First-principles data

Q: What does r2SCAN give for RuO(PO4) (C2/c, #15)?
A: The average volume per atom is 11.7 Å^3/atom.

Q: What does r2SCAN give for NiNb4Se8 (P63/mmc, #194)?
A: The average volume per atom is 20.4 Å^3/atom.